Crystal; Symmetry; Method; Result
rhombohedral Cd3S2Se; R3m; PET-OMat-S (machine-learned potential); "cell volume V (hexagonal axes, Z = 3) 492.7 Å³; volume per atom 27.37 Å³"
orthorhombic AlMo5; Cmmm; r2SCAN+SOC; "volume of the unit cell (Z = 2) 185.2 Å³; volume per atom 15.43 Å³"
orthorhombic NiSn4Y2; Amm2; r²SCAN; "unit-cell volume 334.5 Å³; number of formula units Z 2"
rhombohedral Al3FeZr2; R-3m; PBEsol; unit cell volume (hexagonal axes, Z = 3) 295.3 Å³
orthorhombic In3Sn2; Immm; r²SCAN; unit cell volume (10 atoms) 268.8 Å³
YAlGe; I41md; PET-OMat-S (machine-learned potential); "unit cell volume 253.6 Å³; number of formula units Z 4"
SnSi4Ge5; R3m; r²SCAN; "unit cell volume (hexagonal axes) 680.8 Å³; number of formula units Z 3"
cubic F6GaIn2Na; Fm-3m; optB88-vdW; "conventional cell volume 609.3 Å³; number of formula units Z 4"
tetragonal GeInZn; P4/nmm; HSE06; unit cell volume (6 atoms) 124.3 Å³
HfZrTiVS8; P2/m; r2SCAN+rVV10; volume of the conventional unit cell (12 atoms) 245.9 Å³
Co3Ag2Ni3; P3m1; r²SCAN; "conventional cell volume (Z = 1) 99.18 Å³; volume per atom 12.40 Å³"
Ga2AlP3; P3m1; PBEsol; "unit cell volume 121.4 Å³; number of formula units Z 1"
rhombohedral DyNaS2; R-3m; r²SCAN; "unit cell volume (hexagonal axes, Z = 3) 271.1 Å³; volume per atom 22.59 Å³"
rhombohedral S6Sb3Sc; R-3; PBEsol; "volume of the unit cell (hexagonal axes) 1496 Å³; number of formula units Z 6"
α-SnSe; Pnma; r²SCAN; "volume of the conventional unit cell 226.3 Å³; number of formula units Z 4"
orthorhombic Co10LaZr; Pmmm; r²SCAN; cell volume (12 atoms) 165.6 Å³